First-principles data

alpha-Si3N4 [P31c], As on N's site, site 6c at 0.0 0.69 0.04, in the growth that favours it most
functional: r2SCAN with HSE06 band edges
remark: further charges may be stable
ΔEf(q = +4) with the Fermi energy at the VBM: 1.87 eV
ΔEf(q = +2) with the Fermi energy at the VBM: 1.99 eV
ΔEf(q = +1) with the Fermi energy at the VBM: 2.87 eV
ΔEf(q = 0) with the Fermi energy at the VBM: 4.22 eV
ΔEf(q = -1) with the Fermi energy at the VBM: 9.66 eV

K2NiF4-type Ca2GeO4 [I4/mmm], N-on-O substitution (NO), 4c site at fractional coordinates (0, 0.5, 0), growth optimized for forming this defect
functional: r2SCAN with HSE06 band edges
remark: further charges may be stable
ΔEf(q = +3) with the Fermi energy at the VBM: -0.39 eV
ΔEf(q = +2) with the Fermi energy at the VBM: 0.14 eV
ΔEf(q = +1) with the Fermi energy at the VBM: 1.54 eV
ΔEf(q = 0) with the Fermi energy at the VBM: 2.84 eV
ΔEf(q = -1) with the Fermi energy at the VBM: 4.86 eV